AgGaAt4 (space group I-4) by r2SCAN+rVV10 => distance to the convex hull 0.0 meV atom⁻¹, volumetric mass density 6.84 g/cc, heat of formation with spin-orbit effects included -0.209 eV per atom
monoclinic Cu2SiS3 (space group Cc, monoclinic) by r2SCAN => distance to the convex hull 6 meV atom⁻¹, cohesive energy 4.10 eV per atom, volumetric mass density 3.99 g/cc [expt.: density = 3.63 g/cm³ (low-temperature)]
Pb2MnV2O8(OH) (space group P21/m) by r2SCAN+U => distance to the convex hull 0.0 meV atom⁻¹, volumetric mass density 6.12 g/cc, heat of formation with spin-orbit effects included -1.953 eV per atom
Ag2SiSe3 (space group P21/c) by r2SCAN => distance to the convex hull 18 meV atom⁻¹, cohesive energy 3.33 eV per atom, volumetric mass density 5.46 g/cc
At4 Ba4 Pb1 (space group C2/m, monoclinic) by r2SCAN+rVV10 => distance to the convex hull 12 meV atom⁻¹, volumetric mass density 5.83 g/cc, heat of formation with spin-orbit effects included -1.378 eV per atom
Bi2 Cs1 Na1 Pt1 (space group Cmcm, orthorhombic) by r2SCAN+rVV10 => distance to the convex hull 30 meV atom⁻¹, cohesive energy 3.04 eV per atom, volumetric mass density 7.77 g/cc, heat of formation with spin-orbit effects included -0.379 eV per atom
Ce1 Se6 Tl3 Y2 (space group C2/m, monoclinic) by r2SCAN+rVV10 => distance to the convex hull 3 meV atom⁻¹, cohesive energy 4.62 eV per atom, volumetric mass density 6.62 g/cc
Co1 F8 Ga1 Li2 (space group Cmmm, orthorhombic) by r2SCAN+U => distance to the convex hull 1 meV atom⁻¹, volumetric mass density 3.90 g/cc
CuZnGe2O6 (space group C2/c) by r2SCAN => distance to the convex hull 62 meV atom⁻¹, cohesive energy 4.54 eV per atom, volumetric mass density 5.43 g/cc
Ca2ScPuN4 (space group P2/m) by r2SCAN => distance to the convex hull 12 meV atom⁻¹, cohesive energy 5.35 eV per atom, volumetric mass density 6.39 g/cc, heat of formation with spin-orbit effects included -1.569 eV per atom
Cs2KHgBr5 (space group Cmc21) by r2SCAN+rVV10 => distance to the convex hull 31 meV atom⁻¹, cohesive energy 2.71 eV per atom, volumetric mass density 4.46 g/cc, heat of formation with spin-orbit effects included -1.524 eV per atom
At1 H1 Sr1 (space group P4/nmm, tetragonal) by r2SCAN+rVV10 => distance to the convex hull 0.0 meV atom⁻¹, volumetric mass density 5.95 g/cc, heat of formation with spin-orbit effects included -1.172 eV per atom
Ag2 F4 O2 Tc1 (space group C2/m, monoclinic) by r2SCAN => distance to the convex hull 27 meV atom⁻¹, cohesive energy 3.92 eV per atom, volumetric mass density 5.51 g/cc
Cl6 Cs1 Ho1 Pb1 (space group P312, trigonal) by r2SCAN+rVV10 (remark: 4f levels left out) => distance to the convex hull 59 meV atom⁻¹, volumetric mass density 3.64 g/cc, heat of formation with spin-orbit effects included -2.172 eV per atom
Na2UO2(BO3) (space group Cmcm) by r2SCAN+U => distance to the convex hull 0.0 meV atom⁻¹, volumetric mass density 5.42 g/cc
B2 Li2 S5 (space group Cmcm, orthorhombic) by r2SCAN => distance to the convex hull 7 meV atom⁻¹, cohesive energy 4.19 eV per atom, volumetric mass density 1.82 g/cc
cubic perovskite CsHgF3 (space group Pm-3m, cubic) by r2SCAN => distance to the convex hull 0.0 meV atom⁻¹, cohesive energy 2.96 eV per atom, volumetric mass density 6.72 g/cc, heat of formation with spin-orbit effects included -2.191 eV per atom
Be1 Cl5 K1 Sr1 (space group C2/c, monoclinic) by r2SCAN+rVV10 => distance to the convex hull 77 meV atom⁻¹, cohesive energy 3.94 eV per atom, volumetric mass density 2.28 g/cc
Bi3 S6 Sc1 (space group R-3, rhombohedral) by r2SCAN+rVV10 => distance to the convex hull 62 meV atom⁻¹, cohesive energy 3.86 eV per atom, volumetric mass density 5.51 g/cc, heat of formation with spin-orbit effects included -0.731 eV per atom
C16H14N2O2 (space group P-1) by r2SCAN+rVV10 => distance to the convex hull 213 meV atom⁻¹, cohesive energy 5.14 eV per atom, volumetric mass density 1.45 g/cc
Co3 O16 P4 (space group P2_1/c, monoclinic) by r2SCAN+U => distance to the convex hull 183 meV atom⁻¹, volumetric mass density 3.07 g/cc
Ag1 Ba1 Ho1 Se3 (space group Cmcm, orthorhombic) by r2SCAN+rVV10 (remark: 4f levels left out) => distance to the convex hull 0.0 meV atom⁻¹, volumetric mass density 6.78 g/cc
K2UMoO6 (space group I4/mmm) by r2SCAN+U => distance to the convex hull 77 meV atom⁻¹, volumetric mass density 6.01 g/cc
Pb6Se5S (space group C2/m) by r2SCAN+rVV10 => distance to the convex hull 3 meV atom⁻¹, cohesive energy 3.60 eV per atom, volumetric mass density 8.11 g/cc, heat of formation with spin-orbit effects included -0.558 eV per atom
cesium tetrathioarsenate (space group I-43m, cubic) by r2SCAN+rVV10 => distance to the convex hull 78 meV atom⁻¹, cohesive energy 3.25 eV per atom, volumetric mass density 3.54 g/cc
Ca4 Cl2 Se3 (space group C2/m, monoclinic) by r2SCAN+rVV10 => distance to the convex hull 52 meV atom⁻¹, cohesive energy 4.62 eV per atom, volumetric mass density 3.13 g/cc
In1 O6 Sr2 Ta1 (space group C2/m, monoclinic) by r2SCAN => distance to the convex hull 0.0 meV atom⁻¹, cohesive energy 6.07 eV per atom, volumetric mass density 7.00 g/cc, heat of formation with spin-orbit effects included -2.971 eV per atom
Cd1 Ga2 Se3 Te1 (space group P1, triclinic) by r2SCAN+rVV10 => distance to the convex hull 10 meV atom⁻¹, cohesive energy 3.22 eV per atom, volumetric mass density 5.39 g/cc, heat of formation with spin-orbit effects included -0.648 eV per atom
Mo2 Ru1 Se4 (space group P-1, triclinic) by r2SCAN => distance to the convex hull 0.0 meV atom⁻¹, cohesive energy 4.62 eV per atom, volumetric mass density 6.65 g/cc
Gd3Cu2CmO8 (space group P4mm, tetragonal) by r2SCAN+U => distance to the convex hull 7 meV atom⁻¹, volumetric mass density 8.94 g/cc, total magnetic moment 0.00 μB per formula unit, heat of formation with spin-orbit effects included -2.905 eV per atom
CuFeCr2O7 (space group P1) by r2SCAN+U => distance to the convex hull 90 meV atom⁻¹, volumetric mass density 4.33 g/cc
Bi1 Cs1 S1 Se1 (space group R3m, rhombohedral) by r2SCAN+rVV10 => distance to the convex hull 3 meV atom⁻¹, cohesive energy 3.20 eV per atom, volumetric mass density 5.92 g/cc, heat of formation with spin-orbit effects included -0.845 eV per atom